Calculated properties

compound & space group & theory & result \\
\hline
Ti$_{4}$SeTe$_{7}$ & P3m1, No. 156 & rev-vdW-DF2 & conventional cell volume 319.7 Å³; number of formula units Z 1 \\
HgCdSeTe & R3m, No. 160 & LDA & unit cell volume (hexagonal axes) 362.3 Å³; number of formula units Z 3; volume per atom 30.19 Å³ \\
CsRbCa2F6 & Fm-3m & r²SCAN0 & volume of the conventional unit cell 715.2 Å³; number of formula units Z 4 \\
CdHg$_{3}$S$_{4}$ & P$\bar{4}$3m, No. 215 & Stillinger-Weber (force field) & volume of the unit cell (8 atoms) 200.4 Å³; volume per atom 25.05 Å³ \\
LaLu3S8 & P1 & r²SCAN+rVV10 & unit cell volume 270.8 Å³; number of formula units Z 1 \\
BaGa$_{4}$C$_{5}$ & P2$_{1}$/m, No. 11 & r²SCAN+rVV10 & conventional cell volume 1274 Å³; number of atoms in the cell 80; volume per atom 15.93 Å³ \\
Sc$_{5}$Co$_{4}$Pb & P4/mmm, No. 123 & PET-OMat-S (machine-learned potential) & cell volume V (10 atoms) 171.6 Å³; volume per atom 17.16 Å³ \\
C$_{5}$H$_{11}$NO$_{2}$ & P2$_{1}$/c, No. 14 & r²SCAN+D3(BJ)-ATM & unit-cell volume 634.3 Å³; number of atoms in the cell 76 \\
Pa$_{3}$BiN & Pm$\bar{3}$m, No. 221 & r²SCAN & cell volume 108.8 Å³; number of formula units Z 1 \\
ZrSSe & P2$_{1}$/m, No. 11 & PBE+D3(BJ) & cell volume 138.5 Å³; number of formula units Z 2 \\
LaIr2GaSn & P4/nmm & r²SCAN & volume of the unit cell 203.4 Å³; number of atoms in the cell 10; volume per atom 20.34 Å³ \\
BiNpO & P4/nmm, No. 129 & r²SCAN & volume of the unit cell 138.2 Å³; number of formula units Z 2 \\
Ta$_{3}$NbC$_{4}$ & P4/mmm, No. 123 & PBE & unit-cell volume 89.81 Å³; number of atoms in the cell 8; volume per atom 11.23 Å³ \\
Pr$_{2}$Ni$_{3}$Ge$_{5}$ & Ibam, No. 72 & r²SCAN & volume of the unit cell (40 atoms) 690.8 Å³; volume per atom 17.27 Å³ \\
TiVC & I4$_{1}$md, No. 109 & r²SCAN-L & cell volume V (Z = 8) 287.1 Å³; volume per atom 11.96 Å³ \\
Co$_{3}$Sb$_{2}$O$_{6}$ & P$\bar{1}$, No. 2 & r²SCAN+U & volume of the conventional unit cell (11 atoms) 180.1 Å³ \\